Calculated properties

| compound | system | theory | remark | Hubbard correlation energy U_eff of the center with charge 0 [eV] | Hubbard correlation energy U_eff of the center with charge -1 [eV] | Hubbard correlation energy U_eff of the center with charge -2 [eV] |
|---|---|---|---|---|---|---|
| amorphous zirconium-oxygen (33.3 at.% Zr and 66.7 at.% O) | interstitial nitrogen atom (N_i), site-to-site average | HSE | this method failed its lab check; a learned potential made the glass | 0.00 | 1.20 | -1.22 |